At the r2SCAN level, SrCu2F8 (space group I-4, No. 82) shows a magnetic moment of 0.00 μB per formula unit. At the r²SCAN+U+rVV10 level, MnMoCl5 (space group C2221, No. 20) shows a magnetic moment of 0.00 μB per formula unit. At the r2SCAN level, TlCr3V2S8 (space group Cm) shows a magnetic moment of 0.00 μB per formula unit. At the BEEF-vdW level, MnPd3Cu4 (space group Immm, No. 71) (remark: other calculations of this phase find no net moment) shows a magnetic moment of 4.47 μB per formula unit.